Calculated properties

We ran r2SCAN on Sn<sub>2</sub>Ni<sub>3</sub>Mg in P6/mmm, no. 191 and found that its lightness (L*) is 76, its CIELAB red-green coordinate a* is 0.00, its CIE 1976 b* coordinate is 9 and its CIELAB chroma C* is 9.

When Sc<sub>5</sub>Ge<sub>2</sub> in C2/c, no. 15 is calculated with r2SCAN, the density ρ is 4.03 g/cm^3, the energy above the lowest-energy combination of other phases is 59 meV/atom, the crystal binding energy relative to isolated atoms is 4.62 eV atom⁻¹ and the D(E<sub>F</sub>) is 0.59 per eV per atom.

When ZnMgO<sub>2</sub> in P3m1, no. 156 is calculated with r2SCAN (remark: signs depend on the cell's orientation), the ionic Pockels tensor component r<sub>33</sub>^ion is -1.79 pm/V, the ionic Pockels tensor component r<sub>51</sub>^ion is 0.53 pm/V, the ionic Pockels tensor component r<sub>13</sub>^ion is 0.33 pm/V and the ionic Pockels tensor component r<sub>22</sub>^ion is 0.22 pm/V.

We ran r2SCAN on Ir<sub>4</sub>MnSr<sub>2</sub>Ge<sub>3</sub> in P-4m2, no. 115 and found that its occupation n_4p per Ge atom is 3.0 and its DOS-weighted average of E − E<sub>F</sub> over occupied Ge 4p states is -3.99 eV.

When BaMg(CO3)2 in R-3c is calculated with HSE06, the calculated smallest direct band-gap energy E<sub>g</sub>,dir is 6.24 eV and the calculated band gap with SOC is 6.24 eV.

When KNaH<sub>2</sub> in R3m, no. 160 is calculated with MS2, the cell volume per atom is 17.9 Å³ per atom.

When a neutral calcium monovacancy in TaCa<sub>2</sub>Na<sub>3</sub>O<sub>6</sub> in Fddd, no. 70 (24-atom simulation cell) is calculated with r2SCAN, the mean outward relaxation of the nearest neighbours around the defect is 0.158 Å and the maximum change in position of a host atom is 0.264 Å.

We ran r2SCAN+rVV10 on Ta-Al-La-Si-O glass (cation ratio Ta:Al:La:Si = 55:25:13:7) (remark: a learned potential made the glass) and found that its glass-limit thermal conductivity at 300 K from Cahill's formula is 0.84 W/(m K), its Cahill minimum lattice thermal conductivity κ<sub>min</sub> at high temperature is 0.91 W/(m K), its longitudinal sound velocity v<sub>l</sub> is 4.41 km s⁻¹ and its transverse sound velocity v<sub>t</sub> is 2.42 km s⁻¹.

When O on Sb's site in orthorhombic ZnSb in Pbca is calculated with r2SCAN with HSE06 band edges, the (0/-) level relative to the valence band maximum is 0.00 eV, the (0/-) level's depth below the conduction band minimum is 0.62 eV, the (-/2-) level relative to the valence band maximum is 0.02 eV, the (-/2-) level's depth below the conduction band minimum is 0.60 eV, the (2-/3-) level relative to the valence band maximum is 0.04 eV and the (2-/3-) level's depth below the conduction band minimum is 0.58 eV.

We ran r2SCAN on NbAu2 in P6/mmm (at 8 GPa) and found that its dilatation ΔV/V is -3.646 %.

We ran r2SCAN on RbKN<sub>2</sub>O<sub>6</sub> in C2/c, no. 15 and found that its CBM effective mass is 2.50 m_e.

When CsHgUBr6 in P-31c, trigonal is calculated with r2SCAN+U, the occupation n_5p per Cs atom is 6.0, the occupied Cs 5p band centre relative to the VBM is -7.88 eV, the occupation n_5d per Hg atom is 10, the occupied Hg 5d band centre relative to the VBM is -4.10 eV, the occupation n_6d per U atom is 2.5 and the occupation n_5f per U atom is 2.7.

When C<sub>8</sub>H<sub>5</sub>BrCl<sub>3</sub>N<sub>3</sub> in P2<sub>1</sub>/m, no. 11 is calculated with r2SCAN+rVV10, the mean Bader basin volume V<sub>Bader</sub> of C is 8.8 Å3, the mean Bader basin volume V<sub>Bader</sub> of H is 6.4 Å3, the mean Bader basin volume V<sub>Bader</sub> of N is 13.0 Å3, the mean Bader basin volume V<sub>Bader</sub> of Br is 33.4 Å3 and the mean Bader basin volume V<sub>Bader</sub> of Cl is 29.3 Å3.

When RuFe<sub>4</sub>Hf<sub>5</sub> in P4/mmm, no. 123 is calculated with r2SCAN, the plasma frequency is 3.24 eV, the RMS Fermi velocity is 5.00 ×10⁵ m/s, the resistivity–mean free path product (ρλ) is 25.0 ×10⁻¹⁶ Ω m², the lowest plasma frequency ω<sub>p</sub> is 2.34 eV, the largest principal plasma frequency is 3.60 eV and the ρλ product along the best axis is 20.2 ×10⁻¹⁶ Ω m².

When Cr<sub>2</sub>W<sub>3</sub>V<sub>2</sub> in R-3m, no. 166 is calculated with r2SCAN, the ΔE<sub>f</sub> is 0.03 eV atom⁻¹.

When BiRbCs in R3m, no. 160 is calculated with r2SCAN+rVV10 shifted to the HSE06 gap, the refractive index at 589 nm (E ⊥ c) is 2.72 and the refractive index at 589 nm for light polarized along c is 2.80.

When C11H10AgN3O3 in P2/c, monoclinic is calculated with r2SCAN+rVV10, the m*<sub>DOS</sub> (electrons) is 4.6 m_e, the effective density of states for electrons at T = 300 K is 2.5e+20 cm^-3, the energy separation to the next conduction band is 0.00 eV, the effective mass (holes) is 11 m_e, the hole density-of-states effective mass is 9.8 m_e and the effective valence band density of states (300 K) is 7.7e+20 cm^-3.

We ran PBEsol on HfPbNa<sub>2</sub>Se<sub>4</sub> in P2/m, no. 10 (remark: without LO-TO splitting) and found that its ω<sub>max</sub>(Γ) is 191 cm-1.

We ran r2SCAN on Zn<sub>2</sub>Mo<sub>3</sub>N in P4<sub>1</sub>32, no. 213 and found that its vibrational Helmholtz energy A<sub>vib</sub> at 50 K is 43 meV/atom, its vibrational Helmholtz energy A<sub>vib</sub> at 100 K is 41 meV/atom, its vibrational Helmholtz energy A<sub>vib</sub> at 200 K is 26 meV/atom, its vibrational Helmholtz energy A<sub>vib</sub> at 298 K is 2 meV/atom, its vibrational Helmholtz energy A<sub>vib</sub> at 600 K is -113 meV/atom and its vibrational Helmholtz energy A<sub>vib</sub> at 1000 K is -323 meV/atom.

We ran r2SCAN+rVV10 on C<sub>16</sub>H<sub>19</sub>IO<sub>3</sub>S in P-1, no. 2 and found that its cell volume per atom is 9.5 Å³ per atom.

When the junction between In<sub>0.1875</sub>Ga<sub>0.8125</sub>As<sub>0.625</sub>Sb<sub>0.375</sub> and In<sub>0.0625</sub>Al<sub>0.5625</sub>Ga<sub>0.375</sub>As<sub>0.375</sub>Sb<sub>0.625</sub>, (001) orientation, at the in-plane lattice constant of InP is calculated with HSE06 + SOC, the conduction band offset ΔE<sub>c</sub> (positive if lower in In<sub>0.1875</sub>Ga<sub>0.8125</sub>As<sub>0.625</sub>Sb<sub>0.375</sub>) is 0.729 eV, the valence band offset ΔE<sub>v</sub> (positive if lower in In<sub>0.0625</sub>Al<sub>0.5625</sub>Ga<sub>0.375</sub>As<sub>0.375</sub>Sb<sub>0.625</sub>) is 0.0619 eV, the calculated bandgap of In<sub>0.1875</sub>Ga<sub>0.8125</sub>As<sub>0.625</sub>Sb<sub>0.375</sub> is 0.552 eV and the calculated bandgap of In<sub>0.0625</sub>Al<sub>0.5625</sub>Ga<sub>0.375</sub>As<sub>0.375</sub>Sb<sub>0.625</sub> is 1.34 eV.

We ran r2SCAN on the (332) surface of Ta4NiAl in P4/nbm (no spin) and found that its E<sub>surf</sub> is 2.70 J/m^2.

When AuKBr<sub>2</sub>Cl<sub>2</sub> in C2/c, no. 15 is calculated with r2SCAN+rVV10, the E_above_hull is 0.0 meV/atom, the crystal binding energy relative to isolated atoms is 2.73 eV atom⁻¹, the density ρ is 4.54 g/cm^3 and the formation energy E<sub>f</sub> calculated with spin–orbit coupling (SOC) is -1.011 eV atom⁻¹.

We ran r2SCAN on Rb2LiCu3F12 in R-3m, rhombohedral and found that its E_above_hull is 4 meV/atom, its crystal binding energy relative to isolated atoms is 3.60 eV atom⁻¹ and its density ρ is 3.94 g/cm^3.